Calculated properties

Within r2SCAN, orthorhombic AlSc3Se6 [Cmc2_1, orthorhombic] is found to have a V/N of 23 Å3/atom.